Computed values

- orthorhombic La2Pd2In in Cmmm: DFT (r2SCAN) unscreened plasma energy of free electrons 3.57 eV, least unscreened plasma energy over polarisations 2.88 eV, lowest plasmon 11.02 eV, plasmonic quality −ε1/ε2 at 633 nm 0.08, sunlight absorbed by an opaque piece 46 %, daylight through a 10 nm film 33 %
- tetragonal Ca2GaBi4 in I4/mmm: r2SCAN+rVV10 unscreened plasma energy of free electrons 6.13 eV, least unscreened plasma energy over polarisations 2.97 eV, lowest plasmon 12.38 eV, plasmonic quality −ε1/ε2 at 633 nm 0.94, sunlight absorbed by an opaque piece 26 %, daylight through a 10 nm film 29 %
- monoclinic Mg8NiIr2 in C2/m: DFT (r2SCAN) unscreened plasma energy of free electrons 4.87 eV, least unscreened plasma energy over polarisations 4.46 eV, lowest plasmon 13.49 eV, plasmonic quality −ε1/ε2 at 633 nm 0.55, sunlight absorbed by an opaque piece 33 %, daylight through a 10 nm film 29 %
- trigonal SrScPt2Zn2 in P-3m1: DFT (r2SCAN) unscreened plasma energy of free electrons 4.77 eV, least unscreened plasma energy over polarisations 2.80 eV, lowest plasmon 11.57 eV, plasmonic quality −ε1/ε2 at 633 nm 0.21, sunlight absorbed by an opaque piece 41 %, daylight through a 10 nm film 34 %
- monoclinic Mg2PdSn2 in C2/m: DFT (r2SCAN) unscreened plasma energy of free electrons 4.43 eV, least unscreened plasma energy over polarisations 3.40 eV, lowest plasmon 13.50 eV, sunlight absorbed by an opaque piece 39 %, daylight through a 10 nm film 19 %, width of hyperbolic range 0.00 eV
- monoclinic Ca5LaS6 in C2/m: DFT (r2SCAN) unscreened plasma energy of free electrons 2.87 eV, lowest plasmon 1.27 eV, interband onset 3.84 eV, width of clear window above plasmon 2.58 eV, sunlight absorbed by an opaque piece 73 %, daylight through a 10 nm film 95 %
- ScAgAu4 in C2/m: DFT (r2SCAN) unscreened plasma energy of free electrons 5.24 eV, least unscreened plasma energy over polarisations 4.76 eV, plasmonic quality −ε1/ε2 at 633 nm 0.27, sunlight absorbed by an opaque piece 40 %, daylight through a 10 nm film 37 %, width of hyperbolic range 0.00 eV
- cubic triiron silicide (Fe3Si) in Pm-3n: DFT (r2SCAN) unscreened plasma energy of free electrons 4.86 eV, lowest plasmon 20.26 eV, sunlight absorbed by an opaque piece 39 %, daylight through a 10 nm film 15 %, mean interband ε2 from 800 to 2500 nm 29
- tetragonal cerium nickel borocarbide (CeNi2B2C) in I4/mmm: DFT (r2SCAN) unscreened plasma energy of free electrons 4.23 eV, least unscreened plasma energy over polarisations 4.03 eV, sunlight absorbed by an opaque piece 45 %, daylight through a 10 nm film 23 %, mean interband ε2 from 800 to 2500 nm 23
- La3Ir2Si3 in Cmcm: DFT (r2SCAN) unscreened plasma energy of free electrons 2.59 eV, least unscreened plasma energy over polarisations 1.66 eV, lowest plasmon 14.66 eV, sunlight absorbed by an opaque piece 47 %, daylight through a 10 nm film 27 %, width of hyperbolic range 0.00 eV
- orthorhombic ScRuSi2 in Pnma: DFT (r2SCAN) unscreened plasma energy of free electrons 2.68 eV, least unscreened plasma energy over polarisations 1.96 eV, lowest plasmon 19.42 eV, sunlight absorbed by an opaque piece 51 %, daylight through a 10 nm film 22 %, width of hyperbolic range 0.00 eV
- cubic BaNiGa in P213: DFT (r2SCAN) unscreened plasma energy of free electrons 2.84 eV, lowest plasmon 10.65 eV, plasmonic quality −ε1/ε2 at 633 nm 0.02, sunlight absorbed by an opaque piece 48 %, daylight through a 10 nm film 27 %, mean interband ε2 from 800 to 2500 nm 19